{"formula": "CuRb₂Cl₄", "sg": "Cmce", "xc": "rVV10", "local spin moment on Cu [μB]": 0.52}